* CuGaSTe (Amm2): PET-MAD-S 1.6 (machine-learned potential) volume of the conventional unit cell (32 atoms) 734.6 Å³
* MnFeCo4Si2 (P4/mmm): DFT-r2SCAN volume of the conventional unit cell (Z = 1) 87.20 Å³
* corundum-type vanadium sesquioxide (R-3c, #167): DFT-PBE volume of the conventional unit cell (hexagonal axes) 294.3 Å³, number of atoms in the cell 30
* TaNb$_{2}$AuC$_{2}$S (R3m, #160): DFT-r2SCAN volume of the conventional unit cell (hexagonal axes) 298.4 Å³, number of formula units Z 3